DFT results

| Formula | Symmetry | Case | Theory | Result |
|---|---|---|---|---|
| AgCuCdSnS4 | I-4 | - | r²SCAN | reciprocal of the direction-averaged inverse hole effective mass 0.238 m₀ |
| SnGeSSe | Pm | +0.75% shear strain between [100] and [001] | r2SCAN+rVV10 | reciprocal of the direction-averaged inverse hole effective mass 0.788 m₀; E_strain 0.111 meV atom⁻¹; stress in shear 0.170 GPa |